PET-MAD-S 1.6 (machine-learned potential) run on In₆PNAs₂Sb₂ (Cm, no. 8) finished: conventional cell volume = 653.1 Å³, number of formula units Z = 2
GGA-PBEsol run on KAsH₂ (C2, no. 5) finished: conventional cell volume = 160.6 Å³, number of atoms in the cell = 8
vdW-DF3-opt2 run on Sc₃Te₄ (R3m, no. 160) finished: conventional cell volume (hexagonal axes, Z = 3) = 591.1 Å³
r²SCAN run on brown phase BaNd₂CuO₅ finished: conventional cell volume = 263.2 Å³, number of atoms in the cell = 18, volume per atom = 14.62 Å³
r²SCAN run on Ge₂SiC (Cm, no. 8) finished: conventional cell volume = 257.0 Å³, number of formula units Z = 4
r²SCAN run on MoSiSb (I4mm, no. 107) finished: conventional cell volume (6 atoms) = 102.3 Å³
r2SCAN+U+rVV10 run on Fr₂VI₅ (Fmm2, no. 42) finished: conventional cell volume = 1545 Å³, number of formula units Z = 4, volume per atom = 48.29 Å³
PET-OMat-S+D3(BJ) (machine-learned potential) run on InGa₆P₄Sb₃ (Cm, no. 8) finished: conventional cell volume = 678.3 Å³, number of formula units Z = 2
r²SCAN run on TaMo (Cmmm) finished: conventional cell volume = 66.76 Å³, number of atoms in the cell = 4
r2SCAN+U run on Sr₂PbNiO₅ (Cmc2₁, no. 36) finished: conventional cell volume (Z = 4) = 515.9 Å³
r2SCAN+rVV10 run on GaSbO₄ (I4₁md, no. 109) finished: conventional cell volume = 256.3 Å³, number of formula units Z = 4, volume per atom = 10.68 Å³
r²SCAN run on Hg2SeTe (P3m1) finished: conventional cell volume = 130.2 Å³, number of formula units Z = 1
r2SCAN+U+rVV10 run on NaNiPO₄·3H₂O (P3, no. 143) finished: conventional cell volume = 131.8 Å³, number of formula units Z = 1
r2SCAN+rVV10 run on IrSbSe (Pmn21) finished: conventional cell volume = 124.2 Å³, number of atoms in the cell = 6
r²SCAN run on AlN (F4̄3m, no. 216) finished: conventional cell volume (8 atoms) = 83.44 Å³
r2SCANh run on Tl₃BSe₃ (P2₁/m, no. 11) finished: conventional cell volume = 402.1 Å³, number of formula units Z = 2
r2SCAN+rVV10 run on ZnSi₃C₂N₂ (P4̄m2, no. 115) finished: conventional cell volume (Z = 1) = 81.84 Å³
SG4 run on Cs₂PdSb₂ (Cmcm, no. 63) finished: conventional cell volume = 759.9 Å³, number of atoms in the cell = 20
r2SCAN+rVV10 run on In₂Ti₂O₇ (Fd3̄m, no. 227) finished: conventional cell volume (88 atoms) = 975.9 Å³
r²SCAN run on SrCu₃Zn₂ (P6/mmm, no. 191) finished: conventional cell volume (Z = 1) = 99.72 Å³, volume per atom = 16.62 Å³
r2SCAN+rVV10 run on NaAgNpSe₃ (Cmcm, no. 63) finished: conventional cell volume (24 atoms) = 599.3 Å³, volume per atom = 24.97 Å³
r2SCAN+SOC run on Ba₄Ge (I4/m, no. 87) finished: conventional cell volume (Z = 2) = 514.5 Å³
optB86b-vdW run on D88 Zr₅Si₃ finished: conventional cell volume (16 atoms) = 305.3 Å³
r2SCAN+D3(BJ) run on Lu₆P₃TeSe₂ (C2/m, no. 12) finished: conventional cell volume = 529.4 Å³, number of atoms in the cell = 24
r2SCAN+rVV10 run on AcMgSnH (P4/nmm, no. 129) finished: conventional cell volume (Z = 2) = 181.8 Å³
r2SCAN+rVV10 run on NaPb₃ (Pm3̄m, no. 221) finished: conventional cell volume = 114.6 Å³, number of formula units Z = 1
r²SCAN run on MgZnS2 (P3m1) finished: conventional cell volume = 84.52 Å³, number of formula units Z = 1, volume per atom = 21.13 Å³
GGA-PBE run on K2GeWF12 (Cmmm) finished: conventional cell volume (32 atoms) = 585.6 Å³
HSE06+D3 run on CrSnAs₂ (I2₁2₁2₁, no. 24) finished: conventional cell volume (Z = 4) = 379.7 Å³
GGA-PBEsol run on LaHf2Cd3In6 (C2/m) finished: conventional cell volume (24 atoms) = 534.9 Å³, volume per atom = 22.29 Å³
HSE06 run on Ba₄PBiO (I4mm, no. 107) finished: conventional cell volume (Z = 2) = 489.7 Å³, volume per atom = 34.98 Å³
GGA-PBE run on MgHfAgTl (F4̄3m, no. 216) finished: conventional cell volume = 336.0 Å³, number of atoms in the cell = 16